According to DFT-r2SCAN, rhombohedral AsCuSSi (R3m) has a calculated energy gap of 0.4 eV.
At the DFT-r2SCAN level, rhombohedral C<sub>2</sub>Pu<sub>2</sub>Th (R-3m) shows an average partial charge on thorium by Bader partitioning of 1.82 e, an average partial charge on plutonium by Bader partitioning of 1.00 e and an average partial charge on carbon by Bader partitioning of -1.91 e.
At the DFT-HSE06 level, cubic ordered Ge<sub>0.125</sub>Si<sub>0.875</sub> (P-43m) shows a calculated smallest direct band-gap energy E<sub>g</sub>,dir of 0.95 eV.
At the r2SCAN+U level, rhombohedral C<sub>2</sub>MnO<sub>6</sub>Sr (R-3c) shows a site magnetic moment (max.) of 4.29 μ_B, a magnetization of 0.00 T and a lowest energy among non-FM spin configurations, referenced to FM of -4 meV per magnetic atom.
According to r2SCAN with spin–orbit coupling, CB electrons in tetragonal FO<sub>10</sub>Rb<sub>2</sub>ScSi<sub>4</sub> (I4/m) has a Seebeck coefficient (1e+18 cm⁻³ doping, 300 K) of -407 μV K⁻¹, a Seebeck coefficient (1e+19 cm⁻³ doping, 300 K) of -216 μV K⁻¹, a Seebeck coefficient (1e+20 cm⁻³ doping, 300 K) of -68 μV K⁻¹ and a Seebeck coefficient (1e+21 cm⁻³ doping, 300 K) of -50 μV K⁻¹.
At the DFT-r2SCAN level, rhombohedral BaO<sub>6</sub>SrZr<sub>2</sub> (R3) (remark: doubtful) shows a directional harmonic mean hole mass ⟨1/m<sub>h</sub>*⟩⁻¹ of 3.131 m_e.
According to r2SCAN+rVV10, hexagonal CdSe(0001)A covered by rhombohedral MgTiO<sub>3</sub>(0001) has an ideal work of separation of 0.907 J m⁻², a smallest cross-interface atomic separation of 2.42 Å and an interface dipole of -1.97 eV.
According to r2SCAN+rVV10, tetragonal IrTe<sub>4</sub>Y<sub>5</sub> (I4/mmm) has an electronic density of states N(E<sub>F</sub>) with SO coupling of 0.50 per eV per atom.